Simulation summary

| Crystal | Symmetry | System | Functional | Result |
|---|---|---|---|---|
| CuN3 | I41/amd | (110) surface, ending in N over CuN, from the bulk band edges | HSE06 | CBM depth below vacuum 3.31 eV |
| Sr3Pt7Ag2 | R-3m | - | r2SCAN | plasma energy 3.34 eV; Fermi-surface rms average of vF 4.07 ×10⁵ m/s; product of resistivity and mean free path 19.6 ×10⁻¹⁶ Ω m²; lowest free-carrier plasma energy 2.56 eV; largest intraband plasma frequency 3.67 eV; ρλ product along the best axis 17.3 ×10⁻¹⁶ Ω m² |
| Tl2ZnSnSe4 | I-42m | - | r2SCAN+SOC | r2SCAN+SOC band gap 0.60 eV |
| BiIn2GaS6 | P21/m | Sn_Bi, under the most favorable growth conditions for the defect | r2SCAN+rVV10 with HSE06 band edges | formation energy ΔEf with the Fermi level at the center of the bandgap 0.45 eV |
| KGaUCl6 | P-31c | - | r2SCAN+U shifted to the HSE06 gap | direct-transition absorption onset at α = 1 × 10⁴ cm⁻¹ 3.07 eV; calculated absorption onset relative to the band gap 0.06 eV; direct-transition absorption onset at α = 10 × 10⁴ cm⁻¹ 5.35 eV; direct-transition absorption coefficient α(589 nm) 0.00 per μm; limiting efficiency of a 0.5-micrometre-thick solar cell based on the direct absorption spectrum 1.6 % |
| Au2MnSn | P4/mmm | - | r2SCAN | density of states at the Fermi level with spin-orbit coupling 0.30 per eV per atom |
| double perovskite Sr2MnMoO6 | P21/c | - | r2SCAN+U | dNN(Mo–O) 1.92 Å; dNN(Mn–O) 2.14 Å; dNN(Sr–O) 2.51 Å |
| La2AsSe | I41/amd | - | r2SCAN+rVV10 | incompressibility 74 GPa |
| CoGeSe | P21 | - | r2SCAN | average Bader charge of Co 0.12 e; average Bader charge of Ge 0.32 e; average Bader charge of Se -0.44 e |
| Ti4N5 | I4/m | - | r2SCAN | DOS within ~0.2 eV of EF 0.230 states/eV per atom |
| Sn3CdS4 | Pm-3m | - | LDA | lowest zone-center optical phonon frequency (negative if imaginary) 47.07 cm⁻¹ |
| Ta6WRh | I4/mmm | - | r2SCAN | dNN(Ta–Rh) 2.79 Å; dNN(Ta–W) 2.79 Å; minimum Ta–Ta interatomic distance 2.82 Å |
| Sm3Ru2Ge4 | C2/m | - | r2SCAN | L* 73; CIELAB red-green coordinate a* 0.00; yellowness (b*) 1; chroma C* 1 |
| CrFe4Co | F-43m | on the lattice of CrFe4Pd | r2SCAN | average distance from each atom to its closest neighbor 2.551 Å; average distance from the Co site to its 16 nearest neighbors 2.870 Å |
| RbPd2O3 | R-3m | - | r2SCAN | occupation n_4p per Rb atom 5.9; occupied Rb 4p band centre relative to the VBM -11.29 eV; occupation n_4d per Pd atom 8.4; occupied Pd 4d band centre relative to the VBM -3.07 eV; occupation n_2p per O atom 4.9; occupied O 2p band centre relative to the VBM -4.49 eV |
| Hg2ZnSb2 | P3m1 | (0001)-plane biaxial strain: -0.5% | HSE06 | calculated bandgap 0.00 eV |